Calculated properties

Within PET-OMat-S (machine-learned potential), the Ag-Al compound Ag5Al3 (space group C2/m) is found to have a unit-cell volume of 271.0 Å³ and a number of formula units Z of 2.
Pb2Hg2STe3 (space group P3m1) was studied in TPSSh, where its unit-cell volume equals 304.7 Å³ and its number of formula units Z equals 1.
Na2MoTe4O12 (space group C2/c) was studied in DFT-r2SCAN, where its unit-cell volume (Z = 4) equals 1103 Å³.
Ca4PbBi2O2 (space group Pmm2) was studied in LAK, where its unit-cell volume equals 233.7 Å³ and its number of formula units Z equals 1.
Ca2La3Ge3 (space group P63/mcm) was studied in DFT-r2SCAN, where its unit-cell volume (16 atoms) equals 469.8 Å³.
Within DFT-r2SCAN, Hf12O23 (hafnium oxide) (space group P1) is found to have a unit-cell volume (35 atoms) of 398.3 Å³.
GeBiInSe4 (space group I-4m2) was studied in DFT-PBE, where its unit-cell volume equals 375.3 Å³ and its number of formula units Z equals 2.
the Co-Rh-Pt-Al compound CoRh3Pt2Al8 (space group Cm) was studied in r2SCAN+rVV10, where its unit-cell volume (28 atoms) equals 402.3 Å³.
FeSi-type RuSi (space group P213) was studied in SevenNet-l3i5 (machine-learned potential), where its unit-cell volume (Z = 4) equals 107.3 Å³.
Li5CuSbAs (space group Pmma) was studied in r2SCAN+rVV10, where its unit-cell volume (Z = 2) equals 271.0 Å³ and its volume per atom equals 16.94 Å³.
Within GFN1-xTB (tight binding), beta-Sn (space group I41/amd) is found to have a unit-cell volume of 89.05 Å³ and a number of atoms in the cell of 4.
Within r2SCAN+rVV10, Sr2SnP2 (strontium tin phosphide) (space group Pnma) is found to have a unit-cell volume (20 atoms) of 597.8 Å³ and a volume per atom of 29.89 Å³.
Within DFT (LDA), the Zr-Rh-Pd-Au compound ZrRhPdAu (space group Pmmm) is found to have a unit-cell volume (Z = 1) of 62.49 Å³ and a volume per atom of 15.62 Å³.
RbAgInF6 (rubidium silver indium fluoride) (space group C2) was studied in DFT-PBEsol, where its unit-cell volume (18 atoms) equals 345.8 Å³ and its volume per atom equals 19.21 Å³.
Mg2Pd3Si2 (magnesium palladium silicide) (space group R3m) was studied in DFT-r2SCAN, where its unit-cell volume (hexagonal axes) equals 328.2 Å³, its number of formula units Z equals 3 and its volume per atom equals 15.63 Å³.
Ca3ZnMnO6 (calcium zinc manganese oxide) (space group R-3c) was studied in PBE+U, where its unit-cell volume (hexagonal axes, 66 atoms) equals 788.7 Å³ and its volume per atom equals 11.95 Å³.
the La-Pt-Zn-Ag compound La2Pt4ZnAg3 (space group C222) was studied in DFT-r2SCAN, where its unit-cell volume (Z = 2) equals 409.3 Å³ and its volume per atom equals 20.47 Å³.
Within DFT-r2SCAN, hexagonal close-packed Pd is found to have a unit-cell volume (2 atoms) of 30.08 Å³ and a volume per atom of 15.04 Å³.
Within DFT-HSE06, TlCu3S2 (thallium copper sulfide) (space group C2/m) is found to have a unit-cell volume (24 atoms) of 445.1 Å³ and a volume per atom of 18.55 Å³.
CsFeZn3F9 (space group P-6c2) was studied in PBE+U, where its unit-cell volume equals 553.0 Å³ and its number of formula units Z equals 2.
Within MACE-MPA-0 (machine-learned potential), LaRh2B2C (space group I4/mmm) is found to have a unit-cell volume of 157.2 Å³ and a number of formula units Z of 2.
YGeNO2 (space group I212121) was studied in MACE-MPA-0 (machine-learned potential), where its unit-cell volume (Z = 4) equals 227.2 Å³ and its volume per atom equals 11.36 Å³.
the Au-Ag-In compound Au4Ag3In2 (space group C2/m) was studied in PET-MAD-S 1.6 (machine-learned potential), where its unit-cell volume equals 332.8 Å³, its number of formula units Z equals 2 and its volume per atom equals 18.49 Å³.
Mn5Fe2Se8 (manganese iron selenide) (space group I-4m2) was studied in r2SCAN+rVV10, where its unit-cell volume (30 atoms) equals 723.6 Å³.